When YCo2Ni [R-3m] is calculated with r2SCAN, the C11 is 214 GPa, the C12 is 117 GPa, the C13 is 74.2 GPa, the C33 is 215 GPa, the C44 is 42.1 GPa and the C14 is 7.5 GPa. We ran r2SCAN on Fe4AlGe [C2/m] (remark: metallic, and in good metals electrons carry most of the heat) and found that its Pugh's ratio B/G is 2.14, its longitudinal elastic wave velocity (vl) is 5.84 km s⁻¹, its S-wave velocity VS is 3.14 km s⁻¹, its Debye velocity is 3.50 km s⁻¹, its characteristic Debye temperature Θ is 450 K and its theoretical minimum κL is 1.3 W/mK. We ran r2SCAN+rVV10 on Sr2La4As3N2 [I4/mmm] and found that its orbital-resolved DOS at EF for Sr 4d (eV⁻¹ per Sr atom) is 0.044, its orbital-resolved DOS at EF for La 5d (eV⁻¹ per La atom) is 0.50, its orbital-resolved DOS at EF for La 4f (eV⁻¹ per La atom) is 0.041, its orbital-resolved DOS at EF for As 4s (eV⁻¹ per As atom) is 0.001, its orbital-resolved DOS at EF for As 4p (eV⁻¹ per As atom) is 0.070 and its orbital-resolved DOS at EF for N 2p (eV⁻¹ per N atom) is 0.024. We ran r2SCAN + spin-orbit coupling on free carriers (electrons) in BiGaTeO6 [P312] and found that its thermopower at 300 K for a doping level of 1e+18 cm⁻³ is -450 μV K⁻¹, its thermopower at 300 K for a doping level of 1e+19 cm⁻³ is -258 μV K⁻¹, its thermopower at 300 K for a doping level of 1e+20 cm⁻³ is -112 μV K⁻¹ and its thermopower at 300 K for a doping level of 1e+21 cm⁻³ is -36 μV K⁻¹.